We ran r2SCAN with HSE06 band edges on interstitial Cr in MgO (Fm-3m) (in the growth that favours it most) and found that its formation energy with Fermi level at valence band top (charge +3) is -1.12 eV, its formation energy with Fermi level at valence band top (charge +2) is 1.95 eV, its formation energy with Fermi level at valence band top (charge +1) is 5.69 eV, its formation energy with Fermi level at valence band top (charge 0) is 11.44 eV and its formation energy with Fermi level at valence band top (charge -1) is 18.44 eV.
When a substitutional Li impurity at the Mg site in MgGaF5 (C222_1, No. 20) (under the most favorable growth conditions for the defect) is calculated with r2SCAN with HSE06 band edges (remark: further charges may be stable), the formation energy with Fermi level at valence band top (charge 0) is 0.85 eV and the formation energy with Fermi level at valence band top (charge -1) is 3.99 eV.
We ran r2SCAN with HSE06 band edges on interstitial Sn in antifluorite dimagnesium stannide (under the most favorable growth conditions for the defect) (remark: further charges may be stable) and found that its formation energy with Fermi level at valence band top (charge +2) is 1.57 eV, its formation energy with Fermi level at valence band top (charge +1) is 1.74 eV and its formation energy with Fermi level at valence band top (charge 0) is 1.93 eV.
When a substitutional Se impurity at the P site in trilithium heptaphosphide (P2_12_12_1, No. 19) (Wyckoff position 4a at (0.03, 0.93, 0.23), chemical potentials most favourable to the defect) is calculated with r2SCAN with HSE06 band edges, the formation energy with Fermi level at valence band top (charge +1) is 0.89 eV, the formation energy with Fermi level at valence band top (charge 0) is 2.34 eV and the formation energy with Fermi level at valence band top (charge -1) is 3.84 eV.
When a substitutional Sb impurity at the Si site in β-trisilicon tetranitride (under the most favorable growth conditions for the defect) is calculated with r2SCAN with HSE06 band edges, the formation energy with Fermi level at valence band top (charge +1) is 2.32 eV, the formation energy with Fermi level at valence band top (charge 0) is 5.67 eV, the formation energy with Fermi level at valence band top (charge -1) is 8.05 eV, the formation energy with Fermi level at valence band top (charge -2) is 13.12 eV and the formation energy with Fermi level at valence band top (charge -3) is 18.34 eV.
When S on the Sb site in antimony(III) sulfide (P-1, No. 2) (2i site at (0.06, 0.14, 0.15), under the growth conditions most favorable for the defect) is calculated with r2SCAN+rVV10 with HSE06 band edges (remark: further charges may be stable), the formation energy with Fermi level at valence band top (charge +1) is 0.48 eV, the formation energy with Fermi level at valence band top (charge 0) is 1.69 eV and the formation energy with Fermi level at valence band top (charge -1) is 2.76 eV.
We ran r2SCAN with HSE06 band edges on a missing Bi atom in calcium bismuth tantalate (Cmc2_1, No. 36) (under the most favorable growth conditions for the defect) (remark: further charges may be stable) and found that its formation energy with Fermi level at valence band top (charge +3) is 1.13 eV, its formation energy with Fermi level at valence band top (charge +2) is 1.83 eV, its formation energy with Fermi level at valence band top (charge +1) is 2.93 eV, its formation energy with Fermi level at valence band top (charge 0) is 4.73 eV, its formation energy with Fermi level at valence band top (charge -1) is 6.63 eV and its formation energy with Fermi level at valence band top (charge -3) is 8.69 eV.
When a substitutional Li impurity at the Mg site in MgCdO2 (Cm, No. 8) (Wyckoff position 2a at (0, 0, 0), chemical potentials most favourable to the defect) is calculated with r2SCAN with HSE06 band edges, the formation energy with Fermi level at valence band top (charge +1) is 1.55 eV, the formation energy with Fermi level at valence band top (charge 0) is 1.57 eV and the formation energy with Fermi level at valence band top (charge -1) is 2.45 eV.
When Cl on S's site in TiS2 (R-3m) (in the growth that favours it most) is calculated with r2SCAN+rVV10 with HSE06 band edges, the formation energy with Fermi level at valence band top (charge +1) is -0.20 eV and the formation energy with Fermi level at valence band top (charge 0) is 0.45 eV.
When Li on Ca's site in Ca5Si2O8(CO3) (P21/c) (site 4e at 0.33 0.01 0.13, in the growth that favours it most) is calculated with r2SCAN with HSE06 band edges (remark: further charges may be stable), the formation energy with Fermi level at valence band top (charge 0) is 1.69 eV and the formation energy with Fermi level at valence band top (charge -1) is 2.84 eV.
When Li vacancy in LiVO2(TeO3) (P212121) (in the growth that favours it most) is calculated with r2SCAN with HSE06 band edges, the formation energy with Fermi level at valence band top (charge -1) is 2.91 eV.
We ran r2SCAN+rVV10 with HSE06 band edges on a substitutional Li impurity at the Hg site in HgCd3Cl8 (R-3m, No. 166) (in equilibrium with the host's decomposition products) (remark: further charges may be stable) and found that its formation energy with Fermi level at valence band top (charge +1) is 1.85 eV, its formation energy with Fermi level at valence band top (charge 0) is 1.30 eV and its formation energy with Fermi level at valence band top (charge -1) is 2.50 eV.